Calculated properties

Compound, Space group, Method, Remark, Total magnetic moment [μB/formula unit]
AlCrRhO6, P42nm, r²SCAN, -, 0.00
rhombohedral Al2O3, R-3m, r²SCAN+rVV10, -, 0.00
orthorhombic HfSiTe4, Cmc21, vdW-DF-cx, -, 0.00
monoclinic Nb4MoSb2Te2, C2/m, r²SCAN+rVV10, -, 0.00
tetragonal Y2MgFeC, P4/mmm, r²SCAN, -, 0.00
SOCl2, Pnma, r²SCAN+D4, -, 0.00
orthorhombic La2Cu2O5, Pbam, r²SCAN, -, 0.00
trigonal BaFeRhO6, P312, PBEsol, doubtful; other calculations of this phase find no net moment, 1.06